Compound; Space group; Case; Method; Isomer shift against NpAl2 (Np) [mm/s]
NpH2Br8; C2/m; Np-237 Mossbauer data; r2SCAN+rVV10; -33
Na3LaNp2Se6; C2/m; 237Np Mössbauer spectrum; r2SCAN+rVV10; 23
NpSe2BrCl; P-1; Np-237 Mossbauer data; r2SCAN+rVV10; 11
SrPdNpS3; P2_1/m; Np-237 Mossbauer data; DFT (r2SCAN); 10
K2UNp2Se6; C2/m; Np-237 Mossbauer data; r2SCAN+rVV10; 21
CsNpCuPo3; Cmcm; Np-237 Mossbauer data; r2SCAN+rVV10; 9
Ac2NpPuN6; P2_1/c; Np-237 Mossbauer data; DFT (r2SCAN); -51
MgPtNpO6; P-31c; Np-237 Mossbauer data; DFT (r2SCAN); -59